Crystal & Space group & Theory & Remark & Magnetization M [μB/atom] \\
\hline
Nb3GeH & P42/mmc & DFT (r2SCAN) & - & 0.0 \\
ordered Rb$_{1.5}$Li$_{0.5}$S & Ibam, no. 72 & DFT (r2SCAN) & - & 0.0 \\
Cl$_{6}$Cs$_{2}$CuFe & I4/mmm & r2SCAN+U+rVV10 & - & 0.0 \\
Ge$_{2}$Li$_{2}$Pt$_{2}$Zn & Pmm2 & DFT-PBEsol & - & 0.0 \\
LiBePO$_{4}$ (lithium beryllium phosphate) & P6$_{4}$22 & r2SCAN+rVV10 & - & 0.0 \\
Ba$_{2}$C$_{2}$O & C2/m & DFT (r2SCAN) & - & 0.0 \\
NaO$_{9}$OsSr$_{2}$Tc$_{2}$ & C2/m & DFT (r2SCAN) & - & 0.0 \\
AuBaTl & P$\bar{6}$2m & DFT-PBE & - & 0.0 \\
Nb$_{5}$ORh$_{3}$ & P6$_{3}$/mcm & DFT (r2SCAN) & - & 0.0 \\
F$_{13}$Hf$_{2}$Na$_{5}$ & C2/m & DFT-PBE & - & 0.0 \\
Br$_{2}$Sr$_{7}$Tl$_{6}$ & I4/mmm & r2SCAN+rVV10 & - & 0.0 \\
PPt$_{3}$Sr & I4mm & DFT-PBEsol & - & 0.0 \\
RbSmTe$_{2}$ & R$\bar{3}$m & DFT-PBEsol & 4f moments left out & 0.0 \\
rock-salt plutonium monosulfide & - & DFT-PBE & - & 2.9 \\
Cr7Ni2Sb8 & P1 & DFT (r2SCAN) & - & 1.4 \\
SrZnBiH & P3m1 & hybrid DFT (HSE06) & - & 0.0 \\
Ac$_{3}$LaNi$_{2}$Pd$_{2}$ & Pmm2 & DFT (r2SCAN) & - & 0.0 \\
BrCr$_{2}$ISe$_{2}$ & Ama2 & r2SCAN+rVV10 & - & 1.0 \\
AuLaO$_{2}$ & Pbcm & DFT (r2SCAN) & - & 0.0 \\
Be$_{2}$CaN$_{2}$ & P$\bar{3}$m1 & DFT (r2SCAN) & - & 0.0 \\
MnS$_{2}$Zn & P3m1 & HSE06+D3 & - & 0.0 \\
La$_{2}$MgMoO$_{6}$ & R$\bar{3}$ & DFT-PBE & - & 0.2 \\
IrPb & P6/mmm & DFT (r2SCAN) & - & 0.0 \\
Al$_{2}$C$_{3}$PaY & P2$_{1}$/m & DFT (r2SCAN) & - & 0.0 \\